First-principles data

We ran PBE0 on W on In's site next to Zr on In's site in bixbyite In2O3 (space group Ia-3) and found that its transition level above valence band (+4/+3) is 2.48 eV. When an oxygen vacancy (VO) in monoclinic Ga$_4$TiO$_8$ (space group C2/m, No. 12) (Wyckoff 4i, at 0.17 0 0.22 in direct coordinates) is calculated with r²SCAN with HSE06 band edges (remark: further charges may be stable), the transition level above valence band (+2/0) is 3.55 eV and the transition level below conduction band (+2/0) is 0.71 eV. When a boron vacancy (VB) in orthorhombic MgSi$_2$B$_{12}$ (space group Pnma, No. 62) (4c site (0.35, 0.25, 0.35)) is calculated with HSE06, the transition level above valence band (+1/0) is 0.87 eV, the transition level below conduction band (+1/0) is 1.77 eV, the transition level above valence band (0/-1) is 1.53 eV, the transition level below conduction band (0/-1) is 1.11 eV, the transition level above valence band (-1/-2) is 2.02 eV and the transition level below conduction band (-1/-2) is 0.62 eV. We ran HSE06 on Se on Si's site in SiSe2 (space group P21/c) (site 4e at 0.12 0.06 0.12) and found that its transition level above valence band (+2/0) is 0.76 eV, its transition level below conduction band (+2/0) is 2.49 eV, its transition level above valence band (0/-1) is 1.98 eV, its transition level below conduction band (0/-1) is 1.27 eV, its transition level above valence band (-1/-2) is 2.45 eV and its transition level below conduction band (-1/-2) is 0.79 eV. When manganese on the silicon site (MnSi) in sinoite (Si$_2$ON$_2$) is calculated with HSE06 (remark: further charges may be stable), the transition level above valence band (+1/0) is 0.97 eV, the transition level below conduction band (+1/0) is 5.62 eV, the transition level above valence band (0/-1) is 2.10 eV, the transition level below conduction band (0/-1) is 4.49 eV, the transition level above valence band (-1/-2) is 3.78 eV and the transition level below conduction band (-1/-2) is 2.80 eV. When an oxygen vacancy (VO) in tetragonal CaWO$_4$ (space group I4$_1$/a, No. 88) is calculated with HSE06 (remark: further charges may be stable), the transition level above valence band (+2/+1) is 2.48 eV, the transition level below conduction band (+2/+1) is 3.20 eV, the transition level above valence band (+1/0) is 3.62 eV and the transition level below conduction band (+1/0) is 2.06 eV. We ran r²SCAN on the tin–copper complex (Sn$_{Si}$–Cu$_{i}$) in Si and found that its transition level above valence band (+1/0) is 0.69 eV. We ran HSE06 on germanium on the silicon site (GeSi) in melt-quenched amorphous HfSiO (atomic ratio Hf:Si:O = 16.7:16.7:66.7) (arithmetic mean over sites) (remark: this method failed its lab check; a learned potential made the glass) and found that its transition level above valence band (0/-1) is 5.10 eV, its transition level below conduction band (0/-1) is 0.84 eV, its transition level above valence band (-1/-2) is 3.40 eV, its transition level below conduction band (-1/-2) is 2.54 eV, its transition level above valence band (0/-2) is 4.25 eV and its transition level below conduction band (0/-2) is 1.69 eV.